Task: estimate the HSE06 result for the yttrium 3d5/2 core state in CaYO(BO3) (Pnma).
Answer: binding energy from the valence band top 152.98 eV

Q: What does r2SCAN + SOC give for Cs5SbS4Br2 (Amm2)?
A: The valence spin splitting is 1 meV and the conduction spin splitting is 1 meV.

Task: estimate the r²SCAN result for Ca4Y3S8 (C2/m).
Answer: reflectance (450 nm) 17 %, reflectance (550 nm) 14 %, reflectance (633 nm) 11 % and reflectance (650 nm) 11 %

Task: estimate the r²SCAN result for Ba3InGaGe2 (Imm2).
Answer: elastic constant (C44) 19.9 GPa, elastic constant (C55) 14.4 GPa and elastic constant (C66) 30.9 GPa

Q: What does PBEsol give for a (010)-oriented surface of titanium monosilicide (Cmcm) (4.7 Å thick layer)?
A: The work function is 3.72 eV.

Q: What does r2SCAN+rVV10 with dielectric-dependent hybrid r2SCAN band edges give for the I-42d CuAlSe2(110)/I-42d ZnGeP2(110) interface (remark: not checked against measurements)?
A: The valence offset (film less substrate) is -0.34 eV and the conduction offset (film less substrate) is 0.34 eV.

Q: What does r²SCAN give for ZrNbSi2 (Pmc2_1)?
A: The absorption of a small sphere in water (400 to 700 nm) is 14 μm²/μm³ and the absorption of a small sphere in water (700 to 1350 nm) is 5.3 μm²/μm³.

Q: What does r2SCAN+U give for KNi(SeO4)2 (P-1)?
A: The hole mass (at 8° from the normal to the ac plane) is 1.6 m_e and the hole mass (at 6° from a) is 3.3 m_e.